Computed values

CaAl2O(BO3)2 (R-3c, rhombohedral) by r2SCAN meta-GGA -> Pugh's ratio B/G 2.77, P-wave velocity VP 8.22 km/s, vt 4.06 km/s, Debye-averaged speed of sound 4.55 km/s, TD 576 K, minimum lattice contribution to the thermal conductivity 1.6 W m-1 K-1
ilmenite cadmium titanate (R-3, rhombohedral) by r2SCAN meta-GGA -> average Cd vibrational frequency ωav 129 cm⁻¹, average Ti vibrational frequency ωav 313 cm⁻¹, average O vibrational frequency ωav 423 cm⁻¹
La3Pt2CuIn3 (P-62m, hexagonal) by r2SCAN meta-GGA -> elastic constant C11 121 GPa, elastic constant C12 53.1 GPa, elastic constant C13 73.4 GPa, elastic constant C33 122 GPa, elastic constant C44 48.9 GPa
Ca3Pt4Zn (I4/mmm, tetragonal) by DFT (PBEsol) (remark: without LO-TO splitting) -> highest phonon wavenumber at q = 0 (without LO–TO splitting) 272 cm⁻¹
Cs2KNaOI2 (Immm, orthorhombic), +2.4% biaxial strain in the (001) plane by DFT (PBEsol) -> strain energy per atom 5.062 meV per atom, half-trace of the in-plane stress tensor (compression negative) 0.866 GPa
Im-3m Cr(111) on R-3m Sb2Te2Se(0001) by r²SCAN+rVV10 -> shortest interatomic distance across the interface 2.70 Å, interface dipole barrier -0.559 eV
K2LiAsS4 (Fddd, orthorhombic) by r²SCAN+rVV10 -> principal EFG component Vzz at the S site 21.5 ×10²¹ V/m², electric field gradient asymmetry η at the sulfur nucleus 0.04, magnitude of the S quadrupole coupling constant 36.0 MHz, highest S NQR frequency 18.0 MHz
CrV2O4 (I4_1/a, tetragonal) by HSE06 hybrid DFT -> calculated Eg^dir 2.17 eV
CsAuI2 (C2/m, monoclinic) by r²SCAN+rVV10 -> average Bader volume of Cs 39.4 Å3, average Bader volume of Au 32.2 Å3, average Bader volume of I 47.7 Å3
Nb4SiB (P4/mcc, tetragonal) by r2SCAN meta-GGA (remark: metallic, and in good metals electrons carry most of the heat) -> Pugh's ratio B/G 1.58, P-wave velocity VP 7.21 km/s, vt 4.22 km/s, Debye-averaged speed of sound 4.68 km/s, TD 565 K, minimum lattice contribution to the thermal conductivity 1.4 W m-1 K-1
Fr5OsO6 (C2/m, monoclinic) by r2SCAN meta-GGA -> formation energy per atom -1.39 eV/atom
chromium monogermanide (P2_13, cubic) by r2SCAN meta-GGA -> cell volume per atom 14.7 A^3/atom